r²SCAN with HSE06 band edges predicts that P on the Si site (PSi) in Cu2CdSiSe3S [No. 8] has a unpaired electrons (charge +1) of 0.00, a unpaired electrons (charge 0) of 1 and a unpaired electrons (charge -1) of 0.00. r²SCAN+rVV10 with HSE06 band edges gives Al on Te's site in TeO2 [C2/c] (remark: further charges may be stable) a unpaired electrons (charge 0) of 1 and a unpaired electrons (charge -1) of 0.00.